DFT-PBE gives double perovskite Cs₂AgInBr₆ [Fm3̄m] a cell volume (Z = 4) of 1409 Å³. DFT-r2SCAN gives Ca2 O6 Sc3 [C2/m] a cell volume (22 atoms) of 282.3 Å³.